PBEsol+DMFT predicts that Ni4Pt4Cu in I4/mmm, tetragonal (biaxially strained by +1.5% in the (110) plane) has a Sommerfeld parameter γ of 80.937 mJ/(mol K²).
PBEsol+DMFT predicts that Ni2GaS3 in Cm, monoclinic (atomic ordering with Cm symmetry) has a Sommerfeld parameter γ of 10.920 mJ/(mol K²).
PBEsol+DMFT gives CaRuCoSi2 in I-4m2 a Sommerfeld parameter γ of 7.685 mJ/(mol K²).
PBEsol+DMFT predicts that YTa4Mn5 in P4/mmm has a Sommerfeld parameter γ of 46.88 mJ/(mol K²).
PBEsol+DMFT gives Sc2TiZn3 in Cmmm, orthorhombic a Sommerfeld parameter γ of 23.592 mJ/(mol K²).
PBEsol+DMFT predicts that MoAg in Pmma has a Sommerfeld parameter γ of 5.112 mJ/(mol K²).
PBEsol+DMFT gives a (110)-oriented surface of pyrite-type rhodium dioxide (RhO2) (5.1-Å-thick slab) a Sommerfeld parameter γ of 2.142 mJ/(mol K²).
PBEsol+DMFT predicts that titanium mononitride (TiN) has a Sommerfeld parameter γ of 2.348 mJ/(mol K²). When it is measured, the Sommerfeld coefficient is 3.3 mJ/(mol K²) (B1, low-temperature specific heat).
PBEsol+DMFT gives FeIr2Co in Pmmn a Sommerfeld parameter γ of 34.136 mJ/(mol K²).
PBEsol+DMFT gives a (11-20)-oriented surface of Ru3Rh3Co in R3m, rhombohedral (4.0-Å-thick slab) a Sommerfeld parameter γ of 73.08 mJ/(mol K²).
PBEsol+DMFT gives Gd2CoIr5Pt4 in Immm a Sommerfeld parameter γ of 37.88 mJ/(mol K²).
PBEsol+DMFT gives Pd3In in R-3m, rhombohedral a Sommerfeld parameter γ of 4.788 mJ/(mol K²).